Calculated properties

With r2SCAN+U+rVV10, we obtain for monoclinic cobalt(IV) oxide (space group C2/m) a bulk elastic modulus of 80 GPa. With r²SCAN, we obtain for rhombohedral ZnAl4 (space group R-3m) a bulk elastic modulus of 92 GPa. Calculations on CuAg2Ga8 (space group Immm) with r²SCAN yield a bulk elastic modulus of 66 GPa. With r²SCAN, we obtain for orthorhombic HfFeAl (space group Cmcm) a bulk elastic modulus of 133 GPa. With r²SCAN, we obtain for tetragonal Ta2W2Ru (space group I4/mmm) a bulk elastic modulus of 279 GPa. Calculations on cubic La3RuSn (space group Pm-3m) with vdW-DF-cx yield a bulk elastic modulus of 59 GPa. Calculations on cubic TaVMoCu (space group F-43m) with PET-OMat-S (machine-learned potential) yield a bulk elastic modulus of 174 GPa. Calculations on orthorhombic KSnAsS5 (space group Pbam) with r2SCAN+rVV10 yield a bulk elastic modulus of 21 GPa. With r2SCAN+rVV10, we obtain for cubic Lu2Y2C3 (space group I2_13) a bulk elastic modulus of 88 GPa. With GGA-PBEsol, we obtain for orthorhombic ordered CdS0.4Te0.6 (space group Imm2) a bulk elastic modulus of 47 GPa. With MACE-MPA-0 (machine-learned potential), we obtain for orthorhombic BaPd2Al5 (space group Immm) a bulk elastic modulus of 76 GPa. Calculations on tetragonal SrCdO2 (space group P4/mmm) with r²SCAN yield a bulk elastic modulus of 113 GPa. With r²SCAN, we obtain for cubic Fe3Ir13 (space group Im-3m) a bulk elastic modulus of 321 GPa. With r²SCAN, we obtain for HfTiCoIr (space group F-43m) a bulk elastic modulus of 191 GPa. With N12, we obtain for Ca4ZnPb2 (space group R-3m) a bulk elastic modulus of 31 GPa. With MACE-MPA-0+D3(BJ) (machine-learned potential), we obtain for C3H5AuClN (space group P21/m) a bulk elastic modulus of 10 GPa. Calculations on monoclinic La2Ru2Sn2N (space group C2/m) with r²SCAN yield a bulk elastic modulus of 91 GPa. With r²SCAN, we obtain for hexagonal LaMn2Pt3 (space group P6/mmm) a bulk elastic modulus of 143 GPa. With GGA-PBEsol, we obtain for tetragonal BeMgSi2As4 (space group I-42m) a bulk elastic modulus of 72 GPa. With r²SCAN, we obtain for cubic Na3Pt4Ge4 (space group I-43m) a bulk elastic modulus of 97 GPa. With r2SCAN+rVV10, we obtain for K3Bi3HfS8 (space group R-3m) a bulk elastic modulus of 47 GPa. Calculations on ScTiNi4Al2 (space group P4/mmm) with GGA-PBEsol yield a bulk elastic modulus of 160 GPa. Calculations on SrNbRuAs2 (space group I-4m2) with r²SCAN yield a bulk elastic modulus of 87 GPa. Calculations on Ta3InC (space group Cmcm) with r²SCAN yield a bulk elastic modulus of 194 GPa. Calculations on half-Heusler LuPtSb with r²SCAN yield a bulk elastic modulus of 114 GPa. With r²SCAN, we obtain for tetragonal V7Sn (space group I4/mmm) a bulk elastic modulus of 146 GPa. Calculations on tetragonal La2Ag3Zn4Al (space group P-4m2) with r²SCAN yield a bulk elastic modulus of 76 GPa. Calculations on ZrIr2Zn (space group P4/mmm) with GGA-PBEsol yield a bulk elastic modulus of 225 GPa. With MACE-MPA-0 (machine-learned potential), we obtain for trigonal Ba2SrZn2 (space group P-3m1) a bulk elastic modulus of 19 GPa. Calculations on orthorhombic MgPdIr2O6 (space group Cmmm) with r²SCAN yield a bulk elastic modulus of 209 GPa. With r²SCAN, we obtain for M-samarium orthotantalate a bulk elastic modulus of 157 GPa. Calculations on GaAl2P3 (space group Imm2) with r²SCAN yield a bulk elastic modulus of 90 GPa.